Ga2TeSe2 (Cc) | r2SCAN+rVV10 | isochoric specific heat at 298 K: 0.278 J/(g K)
SrCaO2 (R-3m) | r2SCAN | isochoric specific heat at 298 K: 0.545 J/(g K)
In2Si2O7 (C2/m) | r2SCAN | isochoric specific heat at 298 K: 0.466 J/(g K)
Cr2Na2S6Ti (C2/m) | r2SCAN | isochoric specific heat at 298 K: 0.632 J/(g K)
AgF12Ta2 (P-1) | r2SCAN+rVV10 | isochoric specific heat at 298 K: 0.441 J/(g K)
Bi2HfNi4Sb2Zr2 (I-42m) | r2SCAN | isochoric specific heat at 298 K: 0.207 J/(g K)
olivine-type Mg2Se4Si | r2SCAN | isochoric specific heat at 298 K: 0.407 J/(g K)
C4H14F2N2O10P2U2 (P-1) | r2SCAN+rVV10 | isochoric specific heat at 298 K: 0.499 J/(g K)
BBaF2InO3 (P63/m) | r2SCAN | isochoric specific heat at 298 K: 0.426 J/(g K)
rubidium fluorosulfite (P21/m) | r2SCAN | isochoric specific heat at 298 K: 0.584 J/(g K)
ilmenite-type lithium niobate | r2SCAN | isochoric specific heat at 298 K: 0.638 J/(g K)
Sm4N2S3 (C2/m) | r2SCAN | isochoric specific heat at 298 K: 0.272 J/(g K)
La2P3N7 (C2/c) | r2SCAN | isochoric specific heat at 298 K: 0.395 J/(g K)
KO2Sb (C2/c) | r2SCAN | isochoric specific heat at 298 K: 0.437 J/(g K)
CaGa2P2 (P63/mmc) | r2SCAN | isochoric specific heat at 298 K: 0.468 J/(g K)
SrCaSi (Pnma) | r2SCAN | isochoric specific heat at 298 K: 0.456 J/(g K)
Cu3In3O8 (P21/c) | r2SCAN | isochoric specific heat at 298 K: 0.413 J/(g K)